DFT results

CdSnBr<sub>6</sub> in P-3 by r²SCAN => relative energy E<sub>rel</sub> (reference: R-3 ordering) -0.178 meV per atom